Simulation summary

crystal  symmetry  method  result
strontium aluminate (SrAl2O4)  P21  r2SCAN+rVV10  unit cell volume (28 atoms) 378.8 Å³; volume per atom 13.53 Å³
Sn7Se2Te5  C2/m  LDA  unit cell volume 814.2 Å³; number of atoms in the cell 28
Mn4Rh3Pt  R-3m  r2SCAN  unit cell volume (hexagonal axes, Z = 3) 342.7 Å³; volume per atom 14.28 Å³
K4Cr2O7  C2  r2SCAN+U  unit cell volume 441.0 Å³; number of formula units Z 2; volume per atom 16.96 Å³
BaCdPt2In  F222  PBEsol  unit cell volume 466.1 Å³; number of formula units Z 4; volume per atom 23.30 Å³
Bi2VSbO8  I-4  r2SCAN  unit cell volume (24 atoms) 317.2 Å³; volume per atom 13.22 Å³
zincblende indium(III) phosphide  -  GFN1-xTB (tight binding)  unit cell volume 213.4 Å³; number of atoms in the cell 8; volume per atom 26.67 Å³
Cs2Ag2ZrTe4  P42/mcm  r2SCAN  unit cell volume 677.7 Å³; number of atoms in the cell 18